AgAl2Ti (space group I-4m2, no. 119); r²SCAN; lowest optical phonon at the zone centre (negative if imaginary): 156.6 cm⁻¹
BeCuIrMg (space group F-43m, no. 216); r²SCAN; resistivity at 300 K: 7.1 μΩ cm
RbPr2CuSe4 (space group Cmcm); PBE (remark: 4f levels left out); calculated least direct gap: 0.93 eV
LiPd2Y2 (space group P4/mbm, no. 127); a learned potential, quasi-harmonic to first order, on a structure that the potential relaxed and DFT didn't; mean linear thermal expansion at 300 K by a learned potential: 10.5 10⁻⁶/K; mean linear thermal expansion from 300 to 1000 K by a learned potential: 10.9 10⁻⁶/K; mean Grüneisen parameter at 300 K by a learned potential: 1.22; thermal pressure coefficient at 300 K by a learned potential: 2.23 MPa/K; thermal expansion along a at 300 K by a learned potential: 14.6 10⁻⁶/K; thermal expansion along b at 300 K by a learned potential: 14.6 10⁻⁶/K
CsPd3TlPb4 (space group P6/mmm); r²SCAN; density: 9.01 g/cm³; energy above competing phases: 40 meV/atom; cohesive energy: 3.18 eV/atom; states at Fermi level: 0.55 per eV per atom
Ba2CuO4 (space group I4/mmm, no. 139); r²SCAN; volume: 14.8 Å³ per atom
NaI2O4F3 (space group C2/m); HSE06; formation energy: -0.99 eV per atom
C2SiTi (space group P3m1, no. 156); LDA; formation energy: -0.09 eV per atom
CsIn(CO3)2 (space group R-3c); Slack's formula on r2SCAN's elastic constants; lattice thermal conductivity at 300 K by Slack's formula: 0.8 W/(m K)
CsBaBi (space group P-62m); r²SCAN; formation energy: -0.84 eV per atom
CoP2 (space group P2_1/c, no. 14); PBEsol; density: 5.29 g/cm³ [experiment: density 5.08 g/cm³ (monoclinic, 300 K)]
Sb2Te3, sheet; HSE06; calculated smallest direct gap: 1.237 eV